DFT results

DFT (r2SCAN) gives Mg$_{3}$B$_{7}$O$_{13}$F boracite (at 300 K) a frequency below which phonons contribute 50% of κ$_{L}$ of 100 1/cm and a frequency below which phonons contribute 90% of κ$_{L}$ of 195 1/cm.
r2SCAN+rVV10 predicts that Sr2NI (R-3m) (at 300 K) has a frequency below which phonons contribute 50% of κ$_{L}$ of 61 1/cm and a frequency below which phonons contribute 90% of κ$_{L}$ of 123 1/cm.